Computed values

r2SCAN meta-GGA gives a (311)-oriented MgCu2-type BaPt2 surface a specific surface energy of 0.9 J m-2. r2SCAN meta-GGA gives HfMnSi [P-62m, #189] an unscreened Drude plasma energy of 2.18 eV, a minimum principal-axis bare plasma energy ħω_p,min of 1.56 eV, a lowest-energy plasmon of 18.65 eV, a solar absorptance of an opaque sample of 47 %, a luminous transmittance of a 10 nm thick film of 24 % and a hyperbolic window width of 0.00 eV. r2SCAN+rVV10 gives NaCdSb [Pnma, #62] a ΔE(VB1–VB2) of 0.00 eV. r2SCAN+rVV10 with HSE06 band edges predicts that Pmc21 ScAlN2(010) [wurtzite (10-10)] on P42/mnm SnO2(100) has a valence-band edge of ScAlN2 above that of SnO2 of 1.55 eV and a conduction-band edge of ScAlN2 above that of SnO2 of 2.91 eV. r2SCAN shifted to the HSE06 gap gives CaIrSiO6 [P-31c] a computed blueshift of the absorption onset from the bandgap of 0.12 eV, a direct absorption onset at α = 10 μm⁻¹ of 2.15 eV, a coefficient of direct absorption for 589 nm light of 3.7 per μm and a limiting efficiency of a 0.5-micrometre-thick solar cell based on the direct absorption spectrum of 24.6 %. r2SCAN+U+rVV10 gives KAgCrBr6 [P312, #149] a mean Bader basin volume V_Bader of K of 21.8 Å^3, a mean Bader basin volume V_Bader of Ag of 17.9 Å^3, a mean Bader basin volume V_Bader of Cr of 10.1 Å^3 and a mean Bader basin volume V_Bader of Br of 37.2 Å^3. DFT (PBEsol) gives CsBrCl2 (cesium bromodichloride) [P63/mmc, #194] (biaxial ε∥ = +2%, (0001) plane) a V/N of 50 Å³ per atom. r2SCAN meta-GGA predicts that CdAl4As4S [R3m, #160] (for T = 300 K) has a cubic anharmonic force as a percentage of the harmonic force at classical thermal displacements of 17, a percent 4-phonon contribution to τ⁻¹ of heat-carrying phonons of 14 and a percentage contribution of tunneling to thermal conductivity of 0.00. r2SCAN meta-GGA gives Y5P4Se [C2/m, #12] a distance between the nearest yttrium and phosphorus atoms of 2.78 Å and a distance between the nearest yttrium and selenium atoms of 2.92 Å. r2SCAN meta-GGA predicts that monoclinic CuF2 [P21/c] (remark: without LO-TO splitting) has a highest optical phonon frequency at Γ of 538 cm⁻¹. r2SCAN with the coupling to phonons gives ScTc2 [Fd-3m] (spin-orbit: if heavy) a linear specific heat coefficient γel (r2SCAN, incl. any SOC correction) of 14.00 mJ/(mol K²). r2SCAN meta-GGA predicts that LaCuNiGe2 [I-4m2] has a computed energy band gap of 0.0 eV. r2SCAN meta-GGA predicts that BaAg4F12 [Im-3m, #229] has a mean Bader basin volume V_Bader of Ag of 13.6 Å^3, a mean Bader basin volume V_Bader of Ba of 22.0 Å^3 and a mean Bader basin volume V_Bader of F of 14.9 Å^3. SevenNet-0 (machine-learned potential) gives CoPt3O6 [Cmmm, #65] (at a pressure of 4 GPa) (remark: not the ground state) a softest optical mode frequency at q = 0 (negative if unstable) of 75.15 cm⁻¹. optB86b-vdW predicts that KAcPb2Se4 [I4/mmm] has a V/N of 31 Å³ per atom. r2SCAN+rVV10 shifted to the HSE06 gap predicts that Tl2LaBiSe4 [P2/m, #10] has a computed blueshift of the absorption onset from the bandgap of 0.69 eV, a direct absorption onset at α = 10 μm⁻¹ of 2.35 eV, a coefficient of direct absorption for 589 nm light of 6.0 per μm and a limiting efficiency of a 0.5-micrometre-thick solar cell based on the direct absorption spectrum of 15.1 %.